Calculated properties

Calculations on As3PO2S4 (space group P21/m) with r²SCAN+D4 yield a calculated least direct gap of 2.46 eV. Calculations on Sm(OH)Se·H2O (space group Cm) with vdW-DF-cx (remark: 4f levels left out) yield a calculated least direct gap of 2.68 eV. With hybrid DFT (HSE06), we obtain for hexasodium disilicate (space group P-1) a calculated least direct gap of 5.31 eV. With r²SCAN+U+rVV10, we obtain for CrGeF7 (space group Imma) a calculated least direct gap of 3.96 eV. Calculations on BiCdSbO6 (space group P312) with hybrid DFT (HSE06) yield a calculated least direct gap of 2.49 eV. Calculations on BaAgSb (space group P63/mmc) with hybrid DFT (HSE06) yield a calculated least direct gap of 1.01 eV, a density of 6.36 g/cm³ and an energy above competing phases of -142 meV/atom. With rev-vdW-DF2, we obtain for TlBiF4 (space group P21/m) a calculated least direct gap of 4.14 eV. With hybrid DFT (HSE06), we obtain for CsSbSe2 (space group P21/c) a calculated least direct gap of 1.97 eV. Calculations on CaPb2Cl6 (space group P-62m) with hybrid DFT (HSE06) yield a calculated least direct gap of 4.02 eV. Calculations on Mn4As2Te (space group I-4m2) with hybrid DFT (HSE06) yield a calculated least direct gap of 1.03 eV. With hybrid DFT (HSE06), we obtain for Ag3PSe4 (space group Pmn21) a calculated least direct gap of 1.54 eV. Calculations on KMgBe3F9 (space group R3) with hybrid DFT (HSE06) yield a calculated least direct gap of 9.75 eV. With hybrid DFT (HSE06), we obtain for RbLi2LaF6 (space group P4/mmm) a calculated least direct gap of 8.05 eV. Calculations on BiCuTe2 (space group P63mc) with hybrid DFT (HSE06) yield a calculated least direct gap of 1.02 eV. With DFT (PBE), we obtain for Ba2LaSc3O8 (space group P4/mmm) a calculated least direct gap of 2.31 eV. Calculations on Cs2ZrSe3 (space group Cmcm) with HSEsol yield a calculated least direct gap of 2.09 eV and a density of 4.51 g/cm³. With hybrid DFT (HSE06), we obtain for Sr2PI2 (space group C2/m) a calculated least direct gap of 1.78 eV. Calculations on KInOF2 (space group P4/mmm) with hybrid DFT (HSE06) yield a calculated least direct gap of 3.86 eV. Calculations on Rb3Sb2Cl9 (space group P-3m1) with r²SCAN+rVV10 yield a calculated least direct gap of 2.47 eV. With hybrid DFT (HSE06), we obtain for Sr2SBr2 (space group P63mc) a calculated least direct gap of 5.12 eV. Calculations on Co3Mo2Br12 (space group P31m) with r²SCAN+U+rVV10 yield a calculated least direct gap of 2.70 eV. With hybrid DFT (HSE06), we obtain for indium(III) arsenate (space group I-4) a calculated least direct gap of 4.90 eV. With hybrid DFT (HSE06), we obtain for Y3ThPSe5 (space group P21/m) a calculated least direct gap of 0.61 eV. With hybrid DFT (HSE06), we obtain for KMoCl4 (space group P-1) a calculated least direct gap of 3.54 eV.